r2SCAN+rVV10 predicts that sodium hexachloromolybdate(III) in P-31c, trigonal has a magnetic moment per formula unit of 0.00 μB.
r2SCAN meta-GGA gives ZnMn4S8 in R-3m a net moment of 4.24 μB/formula unit.
r2SCAN meta-GGA predicts that LiMgSbO4 in P4122, tetragonal has a magnetic moment per formula unit of 0.00 μB.
r2SCAN meta-GGA predicts that potassium gallium disulfide in C2/c, monoclinic has a net magnetisation per formula unit of 0.00 μB.
r2SCAN meta-GGA gives Rb2KSnF8 in P2/m, monoclinic a total spin moment of 1.00 μB per formula unit.
r2SCAN meta-GGA predicts that VNiPt2 in I4/mmm has a net moment of 0.00 μB/formula unit.
DFT (PBEsol) gives CaMgIn in P-62m, hexagonal a magnetic moment of 0.00 μB per formula unit.
r2SCAN meta-GGA predicts that Ir2Si3 in Cmc21, orthorhombic has a magnetic moment of 0.00 μB per formula unit.
PBE+U predicts that MnTeO3F in P21/c, monoclinic (remark: another spin order may be lower) has a total magnetic moment per formula unit of 4.00 μB.
r2SCAN+rVV10 predicts that RhSCl in P3m1, trigonal has a total magnetic moment of 0.00 μB/formula unit.
r2SCAN meta-GGA predicts that Na3Yb2(BO3)3 in Amm2 has a total magnetic moment of 0.00 μB/formula unit.
DFT (PBEsol) gives Ba2RuPbO6 in P4/mmm, tetragonal (remark: another spin order may be lower) a net magnetic moment of 2.81 μB per formula unit.
r2SCAN meta-GGA gives SrNbWO6 in Pnma, orthorhombic a total magnetic moment of 0.00 μB/formula unit.
r2SCAN meta-GGA gives RuIrCo in P3m1, trigonal a net magnetisation per formula unit of 0.00 μB.
r2SCAN meta-GGA predicts that NiBrCl in Pmn21 has a total magnetic moment of 0.00 μB per formula unit.
r2SCAN+D4 predicts that 1T-moly disulfide has a total magnetic moment per formula unit of 0.00 μB.
HSE06+D3 gives zinc aluminum telluride in Fd-3m, cubic a total spin moment of 0.00 μB per formula unit.
r2SCAN meta-GGA gives CaRh6GeSb3 in P-6m2, hexagonal a total spin moment per formula unit of 0.00 μB.
r2SCAN+rVV10 predicts that potassium orthotungstate in C2/m, monoclinic has a total spin moment of 0.00 μB/formula unit.
SCAN predicts that CuAgB2F10 in P4, tetragonal (remark: another spin order may be lower) has a net moment per formula unit of 0.98 μB.
r2SCAN meta-GGA predicts that Li2PtSi in F-43m, cubic has a net magnetic moment of 0.00 μB per formula unit.
r2SCAN meta-GGA predicts that Fe5Co4Ni in P4/mmm (remark: another spin order may be lower) has a magnetic moment of 22.72 μB/formula unit.
HSE06 hybrid DFT gives chalcopyrite magnesium silicon arsenide a magnetic moment of 0.00 μB/formula unit.
r2SCAN+rVV10 predicts that Ba(OH)F·H2O in Pmc21, orthorhombic has a total spin moment of 0.00 μB/formula unit.